Simulation summary

According to r²SCAN+D4, a neutral Te vacancy in vacancy-ordered double perovskite Cs2TeBr6 in Fm-3m (36-atom cell, from the pure elements) has a formation enthalpy of 4.15 eV.